Calculated properties

crystal; symmetry; system; method; r²SCAN ΔE_ads(O) [eV]
BaNiO2; Cmcm; (010) surface, slab: large; DFT (r2SCAN); 1.46
Co2PdPt2; Cmmm; (010) surface, slab: large; DFT (r2SCAN); 1.44